Calculated properties

RuSnS4 (Cmmm) was studied in PBEsol, where its unit cell volume (12 atoms) equals 239.3 Å³ and its volume per atom equals 19.94 Å³. AsBiIn2 (I-42d, tetragonal) was studied in PBEsol, where its unit cell volume equals 519.1 Å³, its number of formula units Z equals 4 and its volume per atom equals 32.44 Å³. In5PAs2Sb2 (Cm) was studied in MACE-MPA-0 (machine-learned potential), where its volume of the unit cell equals 627.7 Å³ and its number of formula units Z equals 2. MnP-type GePd was studied in r²SCAN, where its cell volume equals 129.1 Å³ and its number of atoms in the cell equals 8. BaSr2W2O9 (R-3m) was studied in r²SCAN, where its volume of the conventional unit cell (hexagonal axes) equals 556.5 Å³ and its number of formula units Z equals 3. As2Ca3CdN2Zn2 (Pm, monoclinic) was studied in PBEsol, where its unit cell volume equals 181.2 Å³, its number of atoms in the cell equals 10 and its volume per atom equals 18.12 Å³. Within r²SCAN, LaZn (R-3m, rhombohedral) is found to have a volume of the unit cell (hexagonal axes) of 158.3 Å³, a number of atoms in the cell of 6 and a volume per atom of 26.38 Å³. Cd4Sb2Se (I4/mmm, tetragonal) was studied in r²SCAN+D3(BJ)-ATM+SOC, where its unit cell volume equals 406.8 Å³, its number of formula units Z equals 2 and its volume per atom equals 29.06 Å³. Ge2PtS2Te (P3m1, trigonal) was studied in LDA, where its conventional cell volume (6 atoms) equals 112.8 Å³ and its volume per atom equals 18.80 Å³. Within GFN1-xTB (tight binding), C3GeSi4 (P3m1, trigonal) is found to have a cell volume V (8 atoms) of 114.8 Å³. Within r²SCAN+SOC, orthorhombic LaScO3 (Pnma) is found to have a volume of the unit cell of 266.5 Å³ and a number of atoms in the cell of 20. Within r²SCAN, AlInMo2O8 (P-3m1, trigonal) is found to have a volume of the conventional unit cell of 194.0 Å³ and a number of formula units Z of 1. Within r²SCAN, GeP2Sc6Se3 (C2/m, monoclinic) is found to have a unit-cell volume of 480.2 Å³, a number of atoms in the cell of 24 and a volume per atom of 20.01 Å³. Mn6AlGe (P-6m2) was studied in r²SCAN (remark: not the ground state), where its unit cell volume equals 113.1 Å³ and its number of atoms in the cell equals 8. cubic CaTiO3 (Pm-3m) was studied in r²SCAN, where its unit-cell volume equals 57.10 Å³ and its number of formula units Z equals 1. Hf2TiO6 (I4/mmm) was studied in PBEsol, where its conventional cell volume (18 atoms) equals 181.8 Å³.